Computed values

Crystal, Symmetry, System, Functional, Mean U by linear response [eV], Mean V to the ligands by linear response [eV], D share of the valence-band top by PBEsol+U+V [%]
Ba3CdCo2O6, C2, element: Co, PBEsol+U+V, 7.66, 1.39, 18